Computed values

r2SCAN meta-GGA run on ScTi2 (Cmcm) finished: states at the Fermi level per eV per atom of its element (Sc 3d) = 0.23, states at the Fermi level per eV per atom of its element (Ti 3d) = 0.48
r2SCAN meta-GGA run on YbCrMnP2 (I-4m2) finished: states at the Fermi level per eV per atom of its element (Yb 5d) = 0.10, states at the Fermi level per eV per atom of its element (Yb 4f) = 1.15, states at the Fermi level per eV per atom of its element (Cr 3d) = 0.81, states at the Fermi level per eV per atom of its element (Mn 3d) = 0.52, states at the Fermi level per eV per atom of its element (P 3p) = 0.26
r2SCAN+rVV10 with HSE06 band edges run on Sr4Se3S (#166), interstitial H (H_i), growth conditions giving the lowest defect formation energy finished: formation energy with Fermi level in mid gap = 1.80 eV
r2SCAN+U run on NiKP3O9 (#146) finished: shear modulus = 36.3 GPa, Young's modulus = 84.0 GPa, Poisson ratio = 0.16, density = 2.70 g/cm³, hydrostatic bulk modulus = 40.6 GPa, universal anisotropy index = 0.19